Calculated properties

perovskite strontium tin oxide (Pnma); SevenNet-l3i5 (machine-learned potential); conventional cell volume: 275.6 Å³; number of atoms in the cell: 20; volume per atom: 13.78 Å³
orthorhombic AlB4N3P2 (Imm2); MS0; conventional cell volume: 186.3 Å³; number of formula units Z: 2
tetragonal intermetallic ScFeRu4Ga2 (P4/mmm); r²SCAN; conventional cell volume: 111.6 Å³; number of formula units Z: 1; volume per atom: 13.95 Å³
tetragonal FeNi2HgN (iron nickel mercury nitride) (P4/mmm); SevenNet-l3i5 (machine-learned potential); conventional cell volume: 58.14 Å³; number of formula units Z: 1
AgInTe2 (I-42d); r²SCAN0; conventional cell volume (16 atoms): 539.8 Å³
zinc blende SiGe; r²SCAN; conventional cell volume: 171.7 Å³; number of formula units Z: 4
Ba4CuZn (P4/mmm); HSE06; conventional cell volume (6 atoms): 260.7 Å³
monoclinic Ge2C3 (C2/m); PBEsol; conventional cell volume (Z = 4): 214.2 Å³
monoclinic Ge23O48P (C2); r²SCANh; conventional cell volume: 1953 Å³; number of formula units Z: 2
orthorhombic barium bismuth oxide (BaBiO3) (Pnma); PBEsol; conventional cell volume (40 atoms): 680.4 Å³; volume per atom: 17.01 Å³
WMoSe4 (Pmma); GFN1-xTB (tight binding) (remark: doubtful: it relaxed to a cell whose proportions differ from the given one's by over 8%); conventional cell volume: 231.9 Å³; number of formula units Z: 2; volume per atom: 19.33 Å³
orthorhombic intermetallic AuAg (Pmma); MACE-MPA-0 (machine-learned potential); conventional cell volume (4 atoms): 72.02 Å³
tetragonal intermetallic La4Zn (I4/mmm); r²SCAN; conventional cell volume (10 atoms): 337.2 Å³
triclinic Al2TeS5 (P1); r²SCAN+rVV10; conventional cell volume: 1564 Å³; number of formula units Z: 8; volume per atom: 24.44 Å³
hexagonal intermetallic Nb2Mn3Al (P63/mmc); r²SCAN; conventional cell volume: 177.4 Å³; number of atoms in the cell: 12
tetragonal Ti4CaSrBa2O12 (I4mm); rigid-ion Morse (force field) (remark: doubtful); conventional cell volume: 491.4 Å³; number of formula units Z: 2